r2SCAN meta-GGA run on ZrNb2Sb (Cmcm) finished: nearest-neighbour Nb–Sb distance = 2.85 Å, distance between nearest niobium atoms = 2.87 Å, nearest-neighbour Zr–Sb distance = 2.93 Å
r2SCAN meta-GGA run on La2MgAu4Si3 (P-4m2) finished: nearest-neighbour Au–Si distance = 2.46 Å, nearest-neighbour Mg–Au distance = 2.63 Å, nearest-neighbour La–Si distance = 3.28 Å
r2SCAN meta-GGA run on Ru2CrAl (P4/mmm) finished: nearest-neighbour Ru–Cr distance = 2.56 Å, nearest-neighbour Ru–Al distance = 2.58 Å
r2SCAN meta-GGA run on Pt3As2 (Ibam) finished: nearest-neighbour Pt–As distance = 2.39 Å
r2SCAN meta-GGA run on Ca3Au2Si4 (C2/m) finished: distance between nearest silicon atoms = 2.30 Å, nearest-neighbour Au–Si distance = 2.41 Å, nearest-neighbour Ca–Si distance = 3.18 Å, nearest-neighbour Ca–Au distance = 3.21 Å
r2SCAN+U run on Gd4Cr4O11 (P1) finished: nearest-neighbour Cr–O distance = 1.97 Å, nearest-neighbour Gd–O distance = 2.25 Å
r2SCAN+rVV10 run on Ac5GaTe8 (I-4) finished: nearest-neighbour Ga–Te distance = 3.33 Å, nearest-neighbour Ac–Te distance = 3.34 Å
r2SCAN meta-GGA run on MnRhPdPt (Pmmm) finished: nearest-neighbour Mn–Rh distance = 2.72 Å, nearest-neighbour Pd–Pt distance = 2.72 Å
r2SCAN meta-GGA run on V4FeRh4 (I4/mmm) finished: nearest-neighbour V–Fe distance = 2.59 Å, nearest-neighbour V–Rh distance = 2.62 Å
r2SCAN meta-GGA run on Rb4CaPu3O8 (R-3m) finished: nearest-neighbour Pu–O distance = 2.33 Å, nearest-neighbour Ca–O distance = 2.44 Å, nearest-neighbour Rb–O distance = 2.88 Å
r2SCAN meta-GGA run on Mg4PdPt2Ag (R-3m) finished: nearest-neighbour Mg–Pd distance = 2.70 Å, nearest-neighbour Mg–Pt distance = 2.72 Å, nearest-neighbour Mg–Ag distance = 2.77 Å
r2SCAN meta-GGA run on YScAl6 (P-6m2) finished: distance between nearest aluminum atoms = 2.70 Å, nearest-neighbour Sc–Al distance = 2.98 Å, nearest-neighbour Y–Al distance = 3.02 Å
r2SCAN+rVV10 run on Nb3SBr4Cl3 (P3m1) finished: nearest-neighbour Nb–S distance = 2.39 Å, nearest-neighbour Nb–Cl distance = 2.42 Å, nearest-neighbour Nb–Br distance = 2.68 Å
r2SCAN meta-GGA run on Sc2Mg5Zr (I4/mmm) finished: distance between nearest magnesium atoms = 3.06 Å, nearest-neighbour Mg–Zr distance = 3.06 Å, nearest-neighbour Sc–Mg distance = 3.10 Å
r2SCAN meta-GGA run on ordered Sr0.75Ca0.25Zn (P4/mmm) finished: nearest-neighbour Ca–Zn distance = 3.17 Å, nearest-neighbour Sr–Zn distance = 3.34 Å
r2SCAN+rVV10 run on IrH2F6 (P21/c) finished: nearest-neighbour H–F distance = 1.06 Å, nearest-neighbour Ir–F distance = 1.89 Å